Computed values

* MgGeN₂ in #122: r2SCAN unit cell volume 187.8 Å³, number of formula units Z 4, volume per atom 11.74 Å³
* Co₇Ge in #225: BEEF-vdW unit cell volume (Z = 4) 360.4 Å³
* CaZnTl in #187: r2SCAN unit cell volume (9 atoms) 216.9 Å³, volume per atom 24.10 Å³
* SnGe₃Te₄ in #65: PBE unit cell volume 453.4 Å³, number of atoms in the cell 16
* CeTe₃ in #63: LDA unit cell volume (Z = 4) 464.3 Å³, volume per atom 29.02 Å³
* tetragonal SrTiO3 in I4/mcm: PBE unit cell volume 243.9 Å³, number of formula units Z 4
* wurtzite CdTe in P63mc: PBEsol+D3(BJ) unit cell volume 130.2 Å³, number of atoms in the cell 4
* MgHfTe3 in R-3: r2SCAN+rVV10 unit cell volume (hexagonal axes, 30 atoms) 891.3 Å³
* YZrZn₂ in #123: BLYP unit cell volume (4 atoms) 85.74 Å³, volume per atom 21.44 Å³
* Tl₃InH₄S₄ in #1: HSE06+D3(BJ) unit cell volume 264.0 Å³, number of atoms in the cell 12
* Mg₂ReC₂ in #62: r2SCAN unit cell volume 277.2 Å³, number of atoms in the cell 20, volume per atom 13.86 Å³
* Ag₂HgSnS₃Te in #8: HSE06 unit cell volume 430.5 Å³, number of formula units Z 2